Computed values

Compound	Space group	Functional	Result
Cs2CaZn2Se2S2	C2/m	vdW-DF-C09	cell volume (18 atoms) 473.6 Å³
Ni5GeP	P4/mmm	r2SCAN	cell volume 78.82 Å³; number of formula units Z 1
KLiCoF4	P6_3	PBE+U	cell volume (Z = 2) 244.3 Å³; volume per atom 17.45 Å³
CuHfN2	P3m1	PBEsol	cell volume 46.00 Å³; number of atoms in the cell 4; volume per atom 11.50 Å³